At the r2SCAN with HSE06 band edges level, a vacancy on the oxygen sublattice (V_O) in MgAl2TiO6 in #146 (site 9b at 0.06 0.7 0.28) (remark: further charges may be stable) shows an emission width at 300 K (hole capture at charge +1) of 0.70 eV.

At the r2SCAN+rVV10 level, Rb3Ca2MgCl9 in #164 shows a volume of 28.2 Å³ per atom.

At the r²SCAN level, K5CmMo4O16 in #10 shows an electrons per atom (filled shells, Mo 4d) of 3.4, a band centre from the valence band top (filled shells, Mo 4d) of -4.02 eV, an electrons per atom (filled shells, O 2p) of 4.8 and a band centre from the valence band top (filled shells, O 2p) of -2.33 eV.

At the HSE level, PdGeTeO6 in P-31c shows a theoretical least direct gap of 3.45 eV.